[r²SCAN] MoB2O6 (Pmn21): bulk modulus = 28 GPa
[r2SCAN+U] CoF6FeNi (No. 102): bulk modulus = 118 GPa